r2SCAN+rVV10 shifted to the HSE06 gap gives Br2PdTe in #2 a computed absorption onset relative to the band gap of 0.35 eV, an E_onset (direct absorption, α = 10/μm) of 1.86 eV, a 589 nm absorption coefficient due to k-conserving transitions of 25 per μm and an ideal solar cell efficiency η (thickness L = 0.5 μm, direct absorption) of 22.3 %. r2SCAN+rVV10 shifted to the HSE06 gap predicts that C15H8BrNS2 in #2 has a computed absorption onset relative to the band gap of 0.01 eV, an E_onset (direct absorption, α = 10/μm) of 2.90 eV, a 589 nm absorption coefficient due to k-conserving transitions of 0.00 per μm and an ideal solar cell efficiency η (thickness L = 0.5 μm, direct absorption) of 6.5 %. r2SCAN+rVV10 shifted to the HSE06 gap predicts that C14H12F3NO4 in #2 has a computed absorption onset relative to the band gap of 0.04 eV, an E_onset (direct absorption, α = 10/μm) of 3.27 eV, a 589 nm absorption coefficient due to k-conserving transitions of 0.00 per μm and an ideal solar cell efficiency η (thickness L = 0.5 μm, direct absorption) of 2.3 %. r2SCAN+rVV10 shifted to the HSE06 gap gives Cl6CsMgRu in #149 a computed absorption onset relative to the band gap of 0.02 eV, an E_onset (direct absorption, α = 10/μm) of 4.20 eV, a 589 nm absorption coefficient due to k-conserving transitions of 0.00 per μm and an ideal solar cell efficiency η (thickness L = 0.5 μm, direct absorption) of 8.8 %. r2SCAN+rVV10 shifted to the HSE06 gap gives CaNa2Se4Zr in #10 a computed absorption onset relative to the band gap of 0.21 eV, an E_onset (direct absorption, α = 10/μm) of 2.82 eV, a 589 nm absorption coefficient due to k-conserving transitions of 2.8 per μm and an ideal solar cell efficiency η (thickness L = 0.5 μm, direct absorption) of 24.5 %. r2SCAN shifted to the HSE06 gap gives Li2PmSe4Sm in #10 (remark: 4f levels left out) a computed absorption onset relative to the band gap of 0.98 eV, an E_onset (direct absorption, α = 10/μm) of 3.22 eV, a 589 nm absorption coefficient due to k-conserving transitions of 0.00 per μm and an ideal solar cell efficiency η (thickness L = 0.5 μm, direct absorption) of 2.1 %. r2SCAN+rVV10 shifted to the HSE06 gap predicts that Ce2LiS4Tl in #63 has a computed absorption onset relative to the band gap of 0.30 eV, an E_onset (direct absorption, α = 10/μm) of 5.06 eV, a 589 nm absorption coefficient due to k-conserving transitions of 0.00 per μm and an ideal solar cell efficiency η (thickness L = 0.5 μm, direct absorption) of 4.9 %. r2SCAN shifted to the HSE06 gap predicts that Ca2P2Zn in #194 has a computed absorption onset relative to the band gap of 0.46 eV, an E_onset (direct absorption, α = 10/μm) of 2.03 eV, a 589 nm absorption coefficient due to k-conserving transitions of 13 per μm and an ideal solar cell efficiency η (thickness L = 0.5 μm, direct absorption) of 25.0 %.